Computed values

ordered Cd₀.₂₅Hg₀.₂₅Zn₀.₅Te (P-42m) / Stillinger-Weber (force field) / volume of the conventional unit cell: 247.9 Å³ / number of atoms in the cell: 8
LaRu₂Si₂ (I4/mmm) / PBEsol / unit cell volume: 173.6 Å³ / number of formula units Z: 2 / volume per atom: 17.36 Å³
CsScMoWO8 (P3m1) / RPBE / volume of the conventional unit cell: 268.7 Å³ / number of atoms in the cell: 12
ordered GeZr₀.₅Ti₀.₅O₃ (P4/mmm) / r²SCAN / unit cell volume (10 atoms): 127.6 Å³ / volume per atom: 12.76 Å³